Calculated properties

ZnBeO2 in Pna21 by HSE06 → HSE06 conduction-band complexity factor 1, HSE06 electron effective mass along the lightest direction 0.39 m₀, HSE06 electron effective mass along the heaviest direction 0.44 m₀, assured electron complexity factor (HSE06) 1, assured DOS mass md* for electrons from HSE06 0.40 m₀, smallest HSE06 direct gap between the first and second conduction bands near the band edge (up to 5 eV) 3.53 eV
Sc2InGe2 in P4/mbm by r²SCAN → ρλ figure of merit along the worst transport axis 19.4 ×10⁻¹⁶ Ω m²